Simulation summary

r2SCAN+rVV10 gives Ba$_2$MnTe$_3$ in #62 a mean Bader charge (Ba) of 1.41 e, a mean Bader charge (Mn) of 0.90 e and a mean Bader charge (Te) of -1.24 e.

DFT (r2SCAN) predicts that Co$_5$Ga$_4$Ge in #123 has a volume of 12 Å³/atom.